Computed values

We ran r2SCAN+rVV10 on CH2ClHgN5 (space group P2_1/c) and found that its bulk over shear modulus is 2.75, its longitudinal sound speed is 3.62 km/s, its transverse sound speed is 1.79 km/s, its mean sound speed is 2.01 km/s, its Debye temperature is 262 K and its minimum lattice thermal conductivity is 0.77 W/(m K).
We ran DFT-r2SCAN on Nb3S5 (space group P1) (remark: metallic, and in good metals electrons carry most of the heat) and found that its bulk over shear modulus is 1.44, its longitudinal sound speed is 5.89 km/s, its transverse sound speed is 3.54 km/s, its mean sound speed is 3.92 km/s, its Debye temperature is 442 K and its minimum lattice thermal conductivity is 1.0 W/(m K).
When Ho2O2Se (space group P-3m1) is calculated with DFT-r2SCAN, the bulk over shear modulus is 1.75, the longitudinal sound speed is 5.04 km/s, the transverse sound speed is 2.87 km/s, the mean sound speed is 3.19 km/s, the Debye temperature is 370 K and the minimum lattice thermal conductivity is 0.91 W/(m K).
When Ni4PtCu4 (space group I4/mmm) is calculated with DFT-r2SCAN (remark: metallic, and in good metals electrons carry most of the heat), the bulk over shear modulus is 2.58, the longitudinal sound speed is 5.09 km/s, the transverse sound speed is 2.57 km/s, the mean sound speed is 2.88 km/s, the Debye temperature is 381 K and the minimum lattice thermal conductivity is 1.1 W/(m K).
We ran DFT-r2SCAN on Cu2Al (space group I4/mmm) (remark: metallic, and in good metals electrons carry most of the heat) and found that its bulk over shear modulus is 3.05, its longitudinal sound speed is 5.53 km/s, its transverse sound speed is 2.64 km/s, its mean sound speed is 2.97 km/s, its Debye temperature is 383 K and its minimum lattice thermal conductivity is 1.1 W/(m K).
When Mn2TiSnO6 (space group R3) is calculated with r2SCAN+U, the bulk over shear modulus is 2.19, the longitudinal sound speed is 7.37 km/s, the transverse sound speed is 3.93 km/s, the mean sound speed is 4.39 km/s, the Debye temperature is 583 K and the minimum lattice thermal conductivity is 1.7 W/(m K).
When Ga2Te2Se (space group Cc) is calculated with r2SCAN+rVV10, the bulk over shear modulus is 1.51, the longitudinal sound speed is 3.27 km/s, the transverse sound speed is 1.94 km/s, the mean sound speed is 2.15 km/s, the Debye temperature is 207 K and the minimum lattice thermal conductivity is 0.42 W/(m K).
When MoCr4 (space group I4/m) is calculated with DFT-r2SCAN (remark: metallic, and in good metals electrons carry most of the heat), the bulk over shear modulus is 1.09, the longitudinal sound speed is 6.06 km/s, the transverse sound speed is 3.89 km/s, the mean sound speed is 4.27 km/s, the Debye temperature is 535 K and the minimum lattice thermal conductivity is 1.4 W/(m K).
We ran DFT-r2SCAN on Pr2Mn3Cu9P7 (space group P-6) (remark: metallic, and in good metals electrons carry most of the heat) and found that its bulk over shear modulus is 1.95, its longitudinal sound speed is 5.38 km/s, its transverse sound speed is 2.97 km/s, its mean sound speed is 3.31 km/s, its Debye temperature is 403 K and its minimum lattice thermal conductivity is 1.1 W/(m K).
We ran DFT-r2SCAN on FePd3Al4 (space group P4/mmm) (remark: metallic, and in good metals electrons carry most of the heat) and found that its bulk over shear modulus is 2.19, its longitudinal sound speed is 5.89 km/s, its transverse sound speed is 3.13 km/s, its mean sound speed is 3.50 km/s, its Debye temperature is 436 K and its minimum lattice thermal conductivity is 1.2 W/(m K).
We ran r2SCAN+U on Sr2Cu2FeAlO7 (space group Ima2) and found that its bulk over shear modulus is 2.23, its longitudinal sound speed is 6.14 km/s, its transverse sound speed is 3.26 km/s, its mean sound speed is 3.64 km/s, its Debye temperature is 469 K and its minimum lattice thermal conductivity is 1.3 W/(m K).
When La3Y2Sn3 (space group P6_3/mcm) is calculated with DFT-r2SCAN (remark: metallic, and in good metals electrons carry most of the heat), the bulk over shear modulus is 1.57, the longitudinal sound speed is 3.94 km/s, the transverse sound speed is 2.31 km/s, the mean sound speed is 2.56 km/s, the Debye temperature is 240 K and the minimum lattice thermal conductivity is 0.47 W/(m K).